First-principles data

With HSE, we obtain for tetragonal Ti2N2O in No. 139 (on the lattice of Zr2N2O) a lowest optical phonon at the zone centre (negative if imaginary) of -197.6 cm⁻¹.

Calculations on Cu2CdGeS3Se in Cm with SevenNet-0 (machine-learned potential) yield a lowest optical phonon at the zone centre (negative if imaginary) of 52.19 cm⁻¹.

Calculations on C12H12S4 in P21/c (at 2 GPa) with rVV10 (remark: doubtful: the cell isn't fully relaxed) yield a lowest optical phonon at the zone centre (negative if imaginary) of 24.17 cm⁻¹.

Calculations on LiIrS2 in P-3m1 with GGA-PBEsol yield a lowest optical phonon at the zone centre (negative if imaginary) of 174.2 cm⁻¹, a mean lattice thermal conductivity at 300 K of 14.77 W/(m K), a lattice thermal conductivity across the c axis at 300 K of 21.09 W/(m K), a lattice thermal conductivity along the c axis at 300 K of 2.131 W/(m K) and a mean lattice thermal conductivity at 300 K with a single isotope of each element of 14.90 W/(m K).

With PET-OMat-S (machine-learned potential), we obtain for tetragonal MnCo3Fe2Ni2 in No. 115 (remark: not the ground state) a lowest optical phonon at the zone centre (negative if imaginary) of 128.4 cm⁻¹.

With HSE03+SOC, we obtain for BaLa in P-3m1 a lowest optical phonon at the zone centre (negative if imaginary) of 21.84 cm⁻¹.

With PET-MAD-S 1.6 (machine-learned potential), we obtain for rhombohedral HgGaAsS in No. 160 a lowest optical phonon at the zone centre (negative if imaginary) of 33.77 cm⁻¹, a mean lattice thermal conductivity at 300 K of 3.284 W/(m K), a lattice thermal conductivity across the c axis at 300 K of 3.729 W/(m K), a lattice thermal conductivity along the c axis at 300 K of 2.395 W/(m K) and a mean lattice thermal conductivity at 300 K with a single isotope of each element of 3.309 W/(m K).

Calculations on L12 PdCu3 (at 3 GPa) with PET-OMAD-S (machine-learned potential) yield a lowest optical phonon at the zone centre (negative if imaginary) of 151.0 cm⁻¹.

Calculations on L12 TiIr3 (-1% biaxial strain in the (111) plane) with r²SCAN yield a lowest optical phonon at the zone centre (negative if imaginary) of 133.3 cm⁻¹.

With r²SCAN, we obtain for tetragonal ordered Hf0.5Zr0.5IrAs in No. 115 a lowest optical phonon at the zone centre (negative if imaginary) of 104.8 cm⁻¹.

With r2SCAN+D3(BJ), we obtain for triclinic C5H3ClN2O2 in No. 1 (at 6 GPa) a lowest optical phonon at the zone centre (negative if imaginary) of 87.35 cm⁻¹.

With PET-OMat-S (machine-learned potential), we obtain for orthorhombic Cu2GeSe3 in Imm2 (+0.5% biaxial strain in the (010) plane) a lowest optical phonon at the zone centre (negative if imaginary) of 53.33 cm⁻¹.